| formula | space group | functional | remark | result |
|---|---|---|---|---|
| NiRu3Al4 | P4/mmm | r²SCAN | - | volume of the conventional unit cell (Z = 1) 103.4 Å³ |
| CaPS4 | P-1 | r2SCAN+rVV10 | - | volume of the conventional unit cell (Z = 2) 298.9 Å³ |
| K₇In₅Sb₄O₁₆ | P2 | GGA-PBEsol | - | volume of the conventional unit cell 553.7 Å³; number of atoms in the cell 32 |
| Li₃BaIn₉ | C2/m | r²SCAN | - | volume of the conventional unit cell 633.9 Å³; number of atoms in the cell 26 |
| RuNi | R-3m | optB88-vdW | - | volume of the conventional unit cell (hexagonal axes) 75.27 Å³; number of atoms in the cell 6 |
| lithium niobate-type ZnGeO₃ | - | r²SCAN | - | volume of the conventional unit cell (hexagonal axes, 30 atoms) 284.4 Å³; volume per atom 9.480 Å³ |
| h-YFeO₃ | P6₃/mmc | DFT-LDA | not the ground state; doubtful | volume of the conventional unit cell (Z = 2) 116.4 Å³ |
| MoRh₂Cu | I4/mmm | SevenNet-l3i5 (machine-learned potential) | - | volume of the conventional unit cell 112.4 Å³; number of atoms in the cell 8 |
| Ni₃ZnSi₂ | P1 | r²SCAN | - | volume of the conventional unit cell (24 atoms) 270.7 Å³; volume per atom 11.28 Å³ |
| W₂S₃Te | P3m1 | PET-OMat-S+D3(BJ) (machine-learned potential) | - | volume of the conventional unit cell (6 atoms) 114.7 Å³; volume per atom 19.12 Å³ |
| wurtzite SiC | - | MEAM (force field) | - | volume of the conventional unit cell 41.40 Å³; number of formula units Z 2; volume per atom 10.35 Å³ |
| Cd4Zn9Mn2Ge3S18 | P3m1 | r²SCAN | - | volume of the conventional unit cell (36 atoms) 762.1 Å³ |